Simulation summary

monoclinic KAc2IO8 [P2/m, monoclinic] | r²SCAN shifted to the HSE06 gap | refractive index at 589 nm (nearly perpendicular to the ab plane) 1.91 | refractive index at 589 nm (at 6° from a) 1.92 | refractive index at 589 nm (along b) 1.92
Ba3MgNp2O9 [P-3m1] | r²SCAN shifted to the HSE06 gap | refractive index at 589 nm (across c) 2.10 | refractive index at 589 nm (along c) 2.12
tetragonal Pt4TiZr2Sb4 [I-42m, tetragonal] | r²SCAN shifted to the HSE06 gap | refractive index at 589 nm (across c) 5.55 | refractive index at 589 nm (along c) 5.25
trigonal ZnBaAsH [P3m1, trigonal] | r²SCAN shifted to the HSE06 gap | refractive index at 589 nm (across c) 3.98 | refractive index at 589 nm (along c) 3.07
Ba3InSb3 [Pnma] | r²SCAN+rVV10 shifted to the HSE06 gap | refractive index at 589 nm (along a) 3.97 | refractive index at 589 nm (along b) 3.77 | refractive index at 589 nm (along c) 3.97
monoclinic UNaI4Cl2 [C2, monoclinic] | r²SCAN+U shifted to the HSE06 gap | refractive index at 589 nm (along b) 2.49 | refractive index at 589 nm (along a) 2.58 | refractive index at 589 nm (perpendicular to the ab plane) 2.66
C24H26N2O18 [P-1] | r²SCAN+rVV10 shifted to the HSE06 gap | refractive index at 589 nm (at 32° from a) 1.56 | refractive index at 589 nm (at 50° from c) 1.82 | refractive index at 589 nm (at 41° from c) 1.88
monoclinic NpScLi2F8 [C2, monoclinic] | r²SCAN shifted to the HSE06 gap | refractive index at 589 nm (at 19° from a) 1.55 | refractive index at 589 nm (at 63° from c) 1.57 | refractive index at 589 nm (along b) 1.58
hexagonal CaRbP3O9 [P-6c2, hexagonal] | r²SCAN shifted to the HSE06 gap | refractive index at 589 nm (across c) 1.52 | refractive index at 589 nm (along c) 1.55
tetragonal ZnMg30CuO32 [P4/mmm, tetragonal] | r²SCAN shifted to the HSE06 gap | refractive index at 589 nm (across c) 1.67 | refractive index at 589 nm (along c) 1.65
triclinic AuFe2RbBr8 [P-1, triclinic] | r²SCAN+U+rVV10 shifted to the HSE06 gap | refractive index at 589 nm (at 38° from c) 2.16 | refractive index at 589 nm (at 52° from b) 2.18 | refractive index at 589 nm (at 15° from a) 2.34
orthorhombic Fe4CaO6 [Cmcm, orthorhombic] | r²SCAN+U shifted to the HSE06 gap | refractive index at 589 nm (along a) 2.45 | refractive index at 589 nm (along b) 1.98 | refractive index at 589 nm (along c) 2.36
rhombohedral Be2CeNaH8 [R-3, rhombohedral] | r²SCAN shifted to the HSE06 gap | refractive index at 589 nm (across c) 1.88 | refractive index at 589 nm (along c) 1.82
triclinic Fe(C4H4N8)(SCN)2·2H2O [P-1, triclinic] | r²SCAN+rVV10 shifted to the HSE06 gap | refractive index at 589 nm (at 36° from c) 1.51 | refractive index at 589 nm (at 27° from b) 2.34 | refractive index at 589 nm (at 24° from a) 2.25
monoclinic Bi2AgS3F [P21/m, monoclinic] | r²SCAN shifted to the HSE06 gap + spin-orbit coupling | refractive index at 589 nm (at 51° from a) 3.57 | refractive index at 589 nm (along b) 4.33 | refractive index at 589 nm (at 35° from c) 4.97
rhombohedral CdHgS2 [R3m, rhombohedral] | r²SCAN+rVV10 shifted to the HSE06 gap | refractive index at 589 nm (across c) 2.67 | refractive index at 589 nm (along c) 2.65
orthorhombic CoLi5F8 [Cmmm, orthorhombic] | r²SCAN+U shifted to the HSE06 gap | refractive index at 589 nm (along a) 1.47 | refractive index at 589 nm (along b) 1.47 | refractive index at 589 nm (along c) 1.49
rhombohedral Ac2GeAt2 [R-3m, rhombohedral] | r²SCAN shifted to the HSE06 gap + spin-orbit coupling | refractive index at 589 nm (across c) 2.29 | refractive index at 589 nm (along c) 3.04
triclinic Zr9YO20 [P1, triclinic] | r²SCAN shifted to the HSE06 gap | refractive index at 589 nm (at 27° from c) 2.26 | refractive index at 589 nm (at 51° from a) 2.30 | refractive index at 589 nm (at 39° from a) 2.57
trigonal CrDyTeO6 [P-31c, trigonal] | r²SCAN+U shifted to the HSE06 gap | refractive index at 589 nm (across c) 2.00 | refractive index at 589 nm (along c) 1.91
triclinic K2BrCl8 [P-1, triclinic] | r²SCAN+rVV10 shifted to the HSE06 gap | refractive index at 589 nm (at 45° from b) 0.72 | refractive index at 589 nm (at 35° from a) 1.37 | refractive index at 589 nm (at 49° from b) 2.49
CaVP2O7 [P21/c] | r²SCAN+U shifted to the HSE06 gap | refractive index at 589 nm (nearly perpendicular to the ab plane) 1.68 | refractive index at 589 nm (at 7° from a) 1.70 | refractive index at 589 nm (along b) 1.71
monoclinic CeCN2Br [P21/m, monoclinic] | r²SCAN shifted to the HSE06 gap | refractive index at 589 nm (nearly perpendicular to the ac plane) 1.89 | refractive index at 589 nm (at 20° from c) 1.91 | refractive index at 589 nm (at 10° from a) 2.25
orthorhombic BeLuKSe3 [Cmcm, orthorhombic] | r²SCAN+rVV10 shifted to the HSE06 gap | refractive index at 589 nm (along a) 2.45 | refractive index at 589 nm (along b) 2.29 | refractive index at 589 nm (along c) 2.43
trigonal CoLaSeO6 [P312, trigonal] | r²SCAN+U shifted to the HSE06 gap | refractive index at 589 nm (across c) 2.11 | refractive index at 589 nm (along c) 2.04
trigonal GdRb3Sb2O6 [P-3m1, trigonal] | r²SCAN shifted to the HSE06 gap | refractive index at 589 nm (across c) 1.94 | refractive index at 589 nm (along c) 1.86
monoclinic TiY2Na3Te6 [C2/m, monoclinic] | r²SCAN+rVV10 shifted to the HSE06 gap | refractive index at 589 nm (nearly perpendicular to the ab plane) 2.64 | refractive index at 589 nm (along b) 2.83 | refractive index at 589 nm (at 10° from a) 2.88
orthorhombic UBa2CsO5 [Immm, orthorhombic] | r²SCAN+U shifted to the HSE06 gap | refractive index at 589 nm (along a) 1.92 | refractive index at 589 nm (along b) 1.94 | refractive index at 589 nm (along c) 2.01
orthorhombic ThPr2S5 [Pnma, orthorhombic] | r²SCAN shifted to the HSE06 gap | refractive index at 589 nm (along a) 2.84 | refractive index at 589 nm (along b) 2.86 | refractive index at 589 nm (along c) 2.81
tetragonal magnesium selenide [P42/mnm, tetragonal] | r²SCAN+rVV10 shifted to the HSE06 gap | refractive index at 589 nm (across c) 2.13 | refractive index at 589 nm (along c) 2.12; vs experiment: MgSe (phase not stated): refractive index 2.44 (at 589 nm), refractive index 2.42 (at 589 nm)
monoclinic YRbGeS3 [P21/m, monoclinic] | r²SCAN+rVV10 shifted to the HSE06 gap | refractive index at 589 nm (at 20° from c) 2.34 | refractive index at 589 nm (at 40° from a) 2.59 | refractive index at 589 nm (along b) 3.19
trigonal SnScRbCl6 [P312, trigonal] | r²SCAN+rVV10 shifted to the HSE06 gap | refractive index at 589 nm (across c) 1.90 | refractive index at 589 nm (along c) 1.79